monoclinic AuRuTe4 (space group P2/m, No. 10), (10-1) surface plane, top layer Te, then Ru by r2SCAN+rVV10 -> work function φ 4.98 eV
Rb2PbNiBr6 (space group Fm-3m) by r2SCAN+U+rVV10 -> volume per atom 32.8 Å³ per atom
monoclinic Ta2CoSi2 (space group C2/m, No. 12) by r²SCAN -> Ta 5d contribution to N(EF) in states per eV per Ta atom 0.39, Co 3d contribution to N(EF) in states per eV per Co atom 0.41, Si 3p contribution to N(EF) in states per eV per Si atom 0.052
Nb2Cr (space group I4/mmm) by r²SCAN -> width of the hyperbolic frequency range 0.00 eV, average interband ε₂ between 800 and 2500 nm 40
trigonal SrHgNpBr6 (space group P312, No. 149) by r2SCAN+rVV10 -> Hg magnetic moment -0.05 μB, Np magnetic moment 3.05 μB, Br magnetic moment -0.03 μB
rhombohedral Li4HoSc3Se8 (space group R-3m, No. 166) by r²SCAN (remark: 4f levels left out) -> computed bandgap energy 1.58 eV
tetragonal Cu12Al3Si (space group P4/mmm, No. 123) by r²SCAN -> absorptive part of the interband relative permittivity at 0.5 eV 56, absorptive part of the interband relative permittivity at 0.75 eV 21, absorptive part of the interband relative permittivity at 1 eV 10, absorptive part of the interband relative permittivity at 1.25 eV 5.2, absorptive part of the interband relative permittivity at 1.5 eV 4.0, absorptive part of the interband relative permittivity at 2 eV 6.4
tetragonal La3WN5 (space group I4/mcm, No. 140) by r²SCAN -> nearest-neighbour bond length d(W–N) 1.86 Å, nearest-neighbour bond length d(La–N) 2.47 Å
tetragonal Ca2ZrRh4As3 (space group P-4m2, No. 115) by r²SCAN -> principal EFG component Vzz at the Ca site -0.62 ×10²¹ V/m², ηQ(Ca) 0.36, magnitude of CQ(Ca) 0.614 MHz, highest ν_NQR(Ca) 0.130 MHz, principal EFG component Vzz at the Zr site 3.63 ×10²¹ V/m², ηQ(Zr) 0.00
fluorite-type NiSi2 by PBEsol+DMFT -> largest long-lived d-shell local moment in the paramagnetic state 0.025 μB, maximum short-time (τ = 0) d-shell moment 0.972 μB, QP mass enhancement 1.060
tetragonal Zr2FePdSb2 (space group I-42d, No. 122) by r²SCAN -> vib. free energy (50 K) 31 meV atom⁻¹, vib. free energy (100 K) 28 meV atom⁻¹, vib. free energy (200 K) 11 meV atom⁻¹, vib. free energy (298 K) -18 meV atom⁻¹, vib. free energy (600 K) -147 meV atom⁻¹, vib. free energy (1000 K) -379 meV atom⁻¹
YbNi2H6 (space group P6/mmm) by r²SCAN -> Yb 5d contribution to N(EF) in states per eV per Yb atom 0.19, Yb 4f contribution to N(EF) in states per eV per Yb atom 3.03, Ni 3d contribution to N(EF) in states per eV per Ni atom 0.36, H 1s contribution to N(EF) in states per eV per H atom 0.035
monoclinic CsInZrF6 (space group C2, No. 5) by BEEF-vdW -> computed lowest direct bandgap 4.224 eV
tetragonal Y5Ag (space group P4/mmm, No. 123) by r²SCAN -> volume-normalized absorption cross section of a small nanosphere in water (400–700 nm) 22 μm²/μm³, volume-normalized absorption cross section of a small nanosphere in water (700–1350 nm) 7.0 μm²/μm³
HgCd4Te5 (space group I-4), temperature: 300 by Boltzmann equation in the hybrid HSE06 -> average κL at 300 K (HSE06, BTE) 2.44 W/mK, lattice thermal conductivity along the least conductive direction at 300 K (BTE, HSE06) 2.39 W/mK, κL,max/κL,min at 300 K (HSE06, BTE) 1.04, avg. phonon linewidth/frequency (300 K, BTE, HSE06) 3.29 %, fractional contribution of the wave-like channel to κph at T = 300 K (BTE, HSE06 force constants) 4.06 %
P6/mmm AlB2(10-11) on Fm-3m SrCl2(111) by r2SCAN+rVV10 -> shortest interatomic distance across the interface 2.42 Å, interface dipole 0.54 eV
orthorhombic Ca2Mg2AsSe2Cl (space group Imm2, No. 44) by HSE06 -> computed bandgap energy 2.35 eV
monoclinic HfO2 (space group P21/c, No. 14), substitutional Y impurity at the Hf site adjacent to a substitutional Y impurity at the Hf site by PBE0 (remark: the host may rearrange around Y_Hf–Y_Hf(+1); the host may rearrange around Y_Hf(+1)) -> pair binding energy for Y_Hf⁰ + Y_Hf¹⁺ ⇌ (Y_Hf–Y_Hf)¹⁺ (> 0 is attractive) 0.43 eV
triclinic NiV2F12 (space group P-1, No. 2) by r2SCAN+U+rVV10 -> rigidity modulus 20.1 GPa, Young's modulus 48.4 GPa, Poisson's ratio σ 0.20, crystallographic density Dx 3.63 g/cm3, inverse volume compressibility 25.9 GPa, universal anisotropy index A^U 0.54
rhombohedral Ga(NO2)3 (space group R-3c, No. 167) by r²SCAN -> rigidity modulus 9 GPa, Young's modulus 23 GPa
orthorhombic Rh5In2As (space group Pbam, No. 55) by r²SCAN -> principal EFG component Vzz at the In site 8.20 ×10²¹ V/m², ηQ(In) 0.15, magnitude of CQ(In) 153 MHz, highest ν_NQR(In) 25.5 MHz, principal EFG component Vzz at the As site 8.36 ×10²¹ V/m², ηQ(As) 0.33
tetragonal MgMo2Si2 (space group P4/mbm, No. 127) by r²SCAN -> magnitude of CQ(Mo) 2.41 MHz, highest ν_NQR(Mo) 0.661 MHz, principal EFG component Vzz at the Si site -0.91 ×10²¹ V/m², ηQ(Si) 0.08
Mg2NF (space group I41/amd), F vacancy by r2SCAN with HSE06 band edges -> PL FWHM (300 K, hole capture, initial charge 0) 0.57 eV
orthorhombic CaTiSb3 (space group Pbcm, No. 57) by r2SCAN+rVV10 -> number of electrons in occupied 3d states per Ti atom 3.0, Ti 3d-band center vs. EF (occupied states) -1.76 eV, number of electrons in occupied 5s states per Sb atom 1.7, Sb 5s-band center vs. EF (occupied states) -9.25 eV, number of electrons in occupied 5p states per Sb atom 3.8, Sb 5p-band center vs. EF (occupied states) -2.63 eV